Computed values

| crystal | space group | case | theory | result |
|---|---|---|---|---|
| tetragonal ordered In$_{0.25}$Ga$_{0.75}$P | P$\bar{4}$m2 | in the InGa$_3$As$_4$ lattice | DFT (PBEsol) | mean nearest-neighbour distance 2.480 angstrom; mean distance d$_{avg}$ of the 4 nearest atoms from the P site 2.499 angstrom |
| O3-potassium chromium disulfide | - | (11$\bar{2}$0) facet, t$_{film}$ = 7.2 Å | r2SCAN meta-GGA | mean nearest-neighbour distance 2.532 angstrom; film thickness (nucleus to nucleus) 6.440 angstrom; shortest interatomic distance d$_{min}$ 2.278 angstrom |
| PdSe2 | Pa-3 | -3% uniaxial strain along [111], other dimensions held | DFT (PBEsol) | mean nearest-neighbour distance 2.491 angstrom; shortest Pd–X distance (X in the first shell) 2.527 angstrom; longest Pd–neighbour distance in the first coordination sphere 2.562 angstrom |
| AsB3N4 | P-43m | on the lattice of InB3N4 | DFT (PBEsol) | mean nearest-neighbour distance 1.706 angstrom; mean distance d$_{avg}$ of the 4 nearest atoms from the As site 1.960 angstrom |
| tetragonal AsGa$_2$InSb$_2$ | I$\bar{4}$m2 | applied [001]–[110] shear of +1.5% | DFT (PBEsol) | mean nearest-neighbour distance 2.835 angstrom; shortest Sb–X distance (X in the first shell) 2.850 angstrom; longest Sb–neighbour distance in the first coordination sphere 3.043 angstrom |
| RhPt | P4/mmm | (110) surface, 7.7 Å film | DFT (PBEsol) | mean nearest-neighbour distance 2.678 angstrom; film thickness (nucleus to nucleus) 5.660 angstrom; shortest interatomic distance d$_{min}$ 2.676 angstrom |
| C15 Laves phase BaRh$_2$ | - | in the SrRh$_2$ lattice | r2SCAN meta-GGA | mean nearest-neighbour distance 2.875 angstrom; mean distance d$_{avg}$ of the 16 nearest atoms from the Ba site 3.224 angstrom |
| HfSiO4 | Cmmm | (010) surface, 9.8 Å film | DFT (PBE) | mean nearest-neighbour distance 1.870 angstrom; film thickness (nucleus to nucleus) 8.965 angstrom; shortest interatomic distance d$_{min}$ 1.736 angstrom |